Calculated properties

Task: estimate the r2SCAN+rVV10 result for Sr<sub>3</sub>P<sub>2</sub>O<sub>8</sub>(0001) with a VIr<sub>3</sub>(111) overlayer.
Answer: shortest distance across 2.24 Å and interface dipole 3.96 eV

Q: What does r2SCAN+rVV10 give for Ba<sub>2</sub>ZrO<sub>4</sub>(001) with a ScSb(100) overlayer?
A: The shortest distance across is 2.17 Å and the interface dipole is 3.87 eV.

Q: What does r2SCAN+rVV10 give for AlInN<sub>2</sub>(100) [wurtzite (11-20)] with a Ti<sub>2</sub>AlN(0001) overlayer?
A: The shortest distance across is 1.89 Å and the interface dipole is 1.47 eV.

Q: What does r2SCAN+rVV10 give for MgSe(100) with a PtSe<sub>2</sub>(0001) overlayer?
A: The shortest distance across is 3.16 Å and the interface dipole is 0.299 eV.

Task: estimate the r2SCAN+rVV10 result for Fd-3m ZnFe2O4(100) on Fd-3m MgAl2O4(100).
Answer: shortest distance across 1.89 Å

Q: What does r2SCAN+rVV10 give for KNiF<sub>3</sub>(100) with a ZrMo<sub>2</sub>(100) overlayer?
A: The shortest distance across is 2.20 Å and the interface dipole is -0.35 eV.

Q: What does r2SCAN+rVV10 give for Im-3m Nb(100) on R-3m CdCl2(0001), fit 2?
A: The shortest distance across is 2.53 Å and the interface dipole is -0.963 eV.

Q: What does r2SCAN+rVV10 give for orthorhombic BaTiO<sub>3</sub>(100) with a FePt(001) overlayer?
A: The shortest distance across is 1.90 Å and the interface dipole is -0.49 eV.